Computed values

Compound & Symmetry & System & Functional & Remark & Result \\
\hline
BiFeO3 & R3m & - & r2SCAN + SOC & - & MCA constant 0.64 MJ/m³; magnetic anisotropy energy (MAE) 0.26 meV per magnetic atom \\
Cu2GeTe3 & Cc & - & r2SCAN+rVV10 & - & bulk-to-shear modulus ratio 2.23; longitudinal sound velocity 3.90 km/s; vt 2.06 km/s; Debye-averaged speed of sound 2.31 km/s; Debye temp. 231 K; minimum phonon thermal conductivity 0.50 W m⁻¹ K⁻¹ \\
Ca2Cu4GaSi3 & P-4m2 & - & r²SCAN & - & perceptual lightness L* 80; a* value -4; b* 16; CIELAB chroma C* 17 \\
CoAl (110) deposited on AgCoO₂ (101̄0) & - & - & r2SCAN+rVV10 & - & minimum atom–atom distance between film and substrate 1.82 Å; interfacial dipole -0.0735 eV \\
cubic Cu₃As & - & - & r²SCAN & - & fully quasi-harmonic mean linear thermal expansivity at T = 300 K computed with r2SCAN 20.3 ×10⁻⁶ K⁻¹; fraction of the positive contribution to thermal expansion canceled by modes with negative Grüneisen parameters at 300 K (r2SCAN) 0.00 %; E·⟨αL⟩² (⟨αL⟩ from r2SCAN at T = 300 K) 36.6 J/(m³ K²) \\
Na5Sn2Bi & P4/mmm & - & r2SCAN+rVV10 & - & plasma energy (minimum over polarisation directions) 4.00 eV; second-largest principal plasma energy ħω_p as a fraction of the largest 1; fraction of incident solar radiation absorbed by a flat surface 38 %; daylight transmittance at a film thickness of 10 nm 47 %; −Re(ε)/Im(ε) at a wavelength of 1550 nm 1.84; reflectance (1550 nm) 74 % \\
OsAl₂ (001)/Ba₃V₂O₈ (011̄2) junction & - & - & r2SCAN+rVV10 with HSE06 band edges & - & VBO (OsAl₂ − Ba₃V₂O₈) 4.13 eV; CBO (OsAl₂ − Ba₃V₂O₈) -0.18 eV \\
Sc₃CrC₄ & Immm, no. 71 & double counting: fixed, bands: pbesol, kelvin: 600 & PBEsol+DMFT at 600 K with a fixed double counting & - & magnetic-ion contribution to the states at the poorer edge of the DMFT gap (0 if there is no gap or a wide band sets it) 0.00 % \\
AsO2 & Pnma & at 300 K & r2SCAN+rVV10 & - & third-order anharmonic force in classically sampled thermal configurations as a percent of the harmonic force 15; 4ph percentage of the scattering rate of heat-carrying modes 17; coherence contribution to lattice thermal conductivity in percent 11 \\
Co₂CuSn & Amm2, no. 38 & - & r²SCAN & - & density of states N(E) averaged over approximately EF ± 0.4 eV 0.864 states/eV per atom; spin polarization ratio near the Fermi energy -59.89 %; highest spin moment of any atom 1.631 μB \\
ordered TlSe₀.₅S₀.₅ & Fmmm, no. 69 & - & HSE06 & - & theoretical lowest direct bandgap 1.27 eV \\
MoFeSb & F4̄3m, no. 216 & - & r²SCAN & - & absorptive part of the interband relative permittivity at 0.5 eV 41; absorptive part of the interband relative permittivity at 0.75 eV 19; absorptive part of the interband relative permittivity at 1 eV 9.5; absorptive part of the interband relative permittivity at 1.25 eV 8.1; absorptive part of the interband relative permittivity at 1.5 eV 13; absorptive part of the interband relative permittivity at 2 eV 31 \\
Ba2EuPtO6 & Fm-3m & - & r²SCAN & - & theoretical band gap in the semiconducting spin channel 3.11 eV \\
LaWBO₆ & P2₁, no. 4 & - & r²SCAN & - & total (electronic + ionic) dielectric constant 13.7 \\
Rb₂MoOCl₅ & I4mm, no. 107 & - & PET-OMat-S (machine-learned potential) & without LO-TO splitting & highest-frequency Γ mode without LO–TO splitting 867 cm^-1 \\
Ca₃B₂N₄ & Pnnm, no. 58 & Hᵢ defect & DD-RSH-CAM & - & ε(+1/−1) − Ev 3.24 eV; Ec − ε(+1/−1) 1.26 eV \\
AuGa₅ & C2/m, no. 12 & - & r²SCAN & - & R(450 nm) 79 %; R(550 nm) 78 %; R(633 nm) 78 %; R(650 nm) 78 % \\
CaAlSiN₃ & P2₁, no. 4 & holes & HSE06 + SOC & - & Seebeck coefficient at 300 K and a carrier concentration of 1e+18 cm⁻³ 643 uV/K; Seebeck coefficient at 300 K and a carrier concentration of 1e+19 cm⁻³ 445 uV/K; Seebeck coefficient at 300 K and a carrier concentration of 1e+20 cm⁻³ 251 uV/K; Seebeck coefficient at 300 K and a carrier concentration of 1e+21 cm⁻³ 86 uV/K \\
FePd₂Au₂ & I4/mmm, no. 139 & - & r²SCAN & - & V/N 15.6 Å^3/atom \\
PbMg(CO₃)₂ & R3̄, no. 148 & - & r²SCAN & - & Eg (r2SCAN, no SOC) 4.81 eV \\
β-Si₃N₄ & - & P_Si-Hᵢ & HSE06 & - & M_tot (q = +2) 0 μB; M_tot (q = 0) 0 μB; M_tot (q = -2) 0 μB \\
Mg₄ScNb₃N₈ & R3̄m, no. 166 & - & r²SCAN & - & Sc 3d contribution to N(EF) in states per eV per Sc atom 0.099; Nb 4d contribution to N(EF) in states per eV per Nb atom 0.76; N 2p contribution to N(EF) in states per eV per N atom 0.13 \\
C₁₀H₁₀N₄OS & P1̄, no. 2 & - & r2SCAN + SOC & - & hole-band spin splitting 0.00 meV; VB spin-splitting coefficient α 0.00 eV Å; spin-splitting energy ΔE (CB) 0.00 meV; coefficient α of the linear-in-k spin splitting in the conduction band 0.00 eV Å \\
Hf5CN4 & R-3m & - & r²SCAN & metallic, and in good metals electrons carry most of the heat & bulk-to-shear modulus ratio 1.57; longitudinal sound velocity 6.11 km/s; vt 3.59 km/s; Debye-averaged speed of sound 3.98 km/s; Debye temp. 521 K; minimum phonon thermal conductivity 1.4 W m⁻¹ K⁻¹ \\
Ba₆O₅Se & C2/m, no. 12 & - & r²SCAN & - & electron effective mass m* 0.54 m₀ \\
TaCoPt2Al4 & P4/mmm & on the lattice of TaCoNi2Al4 & PBEsol+DMFT & - & largest persistent d-electron local moment in the paramagnet 0.264 μB; maximum short-time (τ = 0) d-shell moment 1.404 μB; quasiparticle mass enhancement factor m*/mb 1.286 \\
C₄H₁₂N₁₈O₄Zn & P2₁/c, no. 14 & - & r2SCAN+rVV10 & - & effective mass of holes in the c direction 3.0 m₀; hole eff. mass (b direction) 28 m₀ \\
m-ZrO₂ & - & Ga_Zr defect & HSE06 & the host may rearrange around Ga_Zr(+2); shallow levels aren't counted & highest stable q 2 e \\
La₂RhGe & Amm2, no. 38 & - & r²SCAN & metallic, and in good metals electrons carry most of the heat & bulk-to-shear modulus ratio 4.04; longitudinal sound velocity 3.46 km/s; vt 1.49 km/s; Debye-averaged speed of sound 1.68 km/s; Debye temp. 171 K; minimum phonon thermal conductivity 0.41 W m⁻¹ K⁻¹ \\
ordered Mg₀.₂₅Hg₀.₂₅Cd₀.₅Se & I4̄2m, no. 121 & Hᵢ defect, Δμ at the growth limit of lowest defect ΔHf & r2SCAN+rVV10 with HSE06 band edges & - & defect formation energy with EF halfway between the VBM and CBM 1.13 eV \\
CsMgAlH₆ & Imma, no. 74 & - & r²SCAN & - & Mg quadrupolar coupling magnitude 6.32 MHz; position of the highest-frequency peak in the magnesium NQR spectrum 1.89 MHz; principal component of the electric field gradient at the aluminum site 1.84 ×10²¹ V/m²; electric field gradient asymmetry η at the aluminum nucleus 0.01; Al quadrupolar coupling magnitude 6.53 MHz; position of the highest-frequency peak in the aluminum NQR spectrum 1.96 MHz \\
Ba₃Pd₈Bi & R3m, no. 160 & - & r²SCAN & - & absorption cross section per unit volume of a small sphere in water from 400 to 700 nm 14 μm²/μm³; absorption cross section per unit volume of a small sphere in water from 700 to 1350 nm 5.5 μm²/μm³ \\